DFT results

Q: What does sX-LDA give for orthorhombic Mg2GeO4 in Fddd?
A: The theoretical E_gap is 4.68 eV.
Experiment gives Mg2GeO4 (spinel, Fd-3m) an optical gap of 5.1 eV (film, spectroscopic ellipsometry).